Q: What does r²SCAN+rVV10 give for amorphous In₃₅.₃Sn₃.₉O₆₀.₈ (remark: a learned potential made the glass)?
A: The vibrational entropy at 300 K is 2.68 k_B per atom and the zero-point energy is 60.6 meV/atom.

Task: estimate the r²SCAN+rVV10 result for amorphous Si:H (90 at.% Si and 10 at.% H, 2.313 g/cm3) (remark: a learned potential made the glass).
Answer: vibrational entropy at 300 K 2.32 k_B per atom and zero-point energy 73.4 meV/atom

Q: What does r2SCAN meta-GGA give for amorphous MgZnAu (atomic ratio Mg:Zn:Au = 70:27:3) (remark: a learned potential made the glass)?
A: The vibrational entropy at 300 K is 4.19 k_B per atom and the zero-point energy is 30.7 meV/atom.

Task: estimate the r²SCAN+rVV10 result for amorphous Hf₂₈.₁Si₃.₃Ta₁.₇O₆₆.₉ (remark: a learned potential made the glass).
Answer: vibrational entropy at 300 K 2.35 k_B per atom and zero-point energy 71.7 meV/atom